## BaSc2SnO6 [P4/mmm]
r2SCAN meta-GGA results
volume: 13.7 Å^3/atom

## Y₂Ni₂GeSi [P6̄m2]
r2SCAN meta-GGA results
volume: 18.4 Å^3/atom